Crystal & Space group & Theory & Remark & Result \\
\hline
ZnMgLiPS & P3m1 & DFT-PBEsol & - & magnetic moment 0.00 μB per formula unit \\
CuRuBr6 & C2/m & mBEEF & other calculations of this phase find no net moment & magnetic moment per formula unit 1.99 μB \\
ReMoS$_4$ & P$\bar{6}$m2 & DFT-PBEsol & - & total spin moment per formula unit 0.01 μB \\
half-Heusler BiCoHf & - & DFT-r2SCAN & - & total spin moment 0.00 μB/formula unit \\
PtPdFe$_2$Mn$_2$ & P2/m & PBEsol+SOC & not the ground state & net magnetic moment 13.23 μB/formula unit \\
cubic Mn$_7$CdO$_{12}$ & - & r2SCAN+U & - & total magnetic moment per formula unit 27.0 Bohr magnetons \\
TlLu7Ge4O20 & Pc & DFT-r2SCAN & - & net moment per formula unit 0.00 μB \\
Au$_4$Ag$_2$Ra & P4$_2$/mnm & DFT-r2SCAN & - & net moment per formula unit 0.00 μB \\
IrYP & P2$_1$3 & DFT-r2SCAN & - & net moment per formula unit 0.00 μB \\
MnAu3S4 & I-42m & TM & another spin order may be lower & total magnetic moment 2.08 μB/formula unit \\
YTi2N3 & Immm & DFT-r2SCAN & - & total magnetic moment 0.00 μB/formula unit \\
NbSe2I2 & C2/m & r2SCAN+rVV10 & - & magnetic moment 0.00 μB/formula unit \\
PtSnVS$_6$ & Cm & r2SCAN+D3(BJ) & another spin order may be lower & net moment 1.06 μB/formula unit \\
Hf3AgB4Bi2 & P-6m2 & DFT-PBEsol & - & total spin moment per formula unit 0.00 μB \\
WC-type NbN & - & DFT-r2SCAN & - & magnetic moment 0.00 μB/formula unit \\
Au$_4$CuMn & C2/m & DFT-r2SCAN & - & magnetic moment 0.00 μB per formula unit \\
LiBSe$_2$ & I$\bar{4}$2d & r2SCAN+rVV10 & - & magnetic moment 0.00 μB per formula unit \\
Ca$_2$Ba$_2$Sb$_2$S & I4/mmm & DFT-HSE06 & - & magnetic moment 0.00 μB per formula unit \\
Mn$_3$FeP$_4$O$_{16}$ & Pm & r2SCAN+U & - & magnetic moment 1.00 μB/formula unit \\
tetradymite (Bi2Te2S) & R-3m & r2SCAN+D4 & - & magnetic moment 0.00 μB/formula unit \\
titanite-type CaGe$_2$O$_5$ & C2/c & DFT-r2SCAN & - & magnetic moment 0.00 μB/formula unit \\
NiCuO$_2$ & C2/m & PBEsol+U & other calculations of this phase find no net moment & net moment per formula unit 1.0 μB \\
CrBeO$_4$ & I$\bar{4}$ & r2SCAN+U & - & net moment 0.00 μB/formula unit \\
Ga$_6$Ca$_2$BaO$_{12}$ & P$\bar{6}$ & DFT-HSE06 & - & net magnetic moment 0.00 μB per formula unit \\